crystal & symmetry & theory & result \\
\hline
Ca2RhAu & P4/mmm & r2SCAN meta-GGA & cell volume 86.12 Å³; number of atoms in the cell 4 \\
W$_2$TiS$_6$ & P$\bar{6}$m2 & r²SCAN+rVV10 & cell volume 171.3 Å³; number of formula units Z 1 \\
Si4Ge3C & P-43m & PBE+D2 & cell volume (Z = 1) 142.5 Å³; volume per atom 17.81 Å³ \\
CsYSe2 & P63/mmc & r2SCAN meta-GGA & cell volume (Z = 2) 260.3 Å³ \\
ZrSiC$_2$ & Pmn2$_1$ & PET-MAD-S 1.6 (machine-learned potential) & cell volume 94.83 Å³; number of formula units Z 2 \\
KGeH$_3$ & P2$_1$/m & r2SCAN meta-GGA & cell volume (Z = 2) 167.9 Å³; volume per atom 16.79 Å³ \\
CuIn & R-3m & MACE-MPA-0 (machine-learned potential) & cell volume (hexagonal axes, Z = 3) 111.5 Å³ \\
Mg$_2$Ni$_3$Pt & R$\bar{3}$m & r2SCAN meta-GGA & cell volume (hexagonal axes) 744.1 Å³; number of atoms in the cell 54; volume per atom 13.78 Å³ \\